Calculated properties

BaPdO3 in P63cm by r2SCAN meta-GGA -> hole–LO-phonon Fröhlich coupling α<sub>h</sub> 5.74, mean longitudinal optical phonon energy 35 meV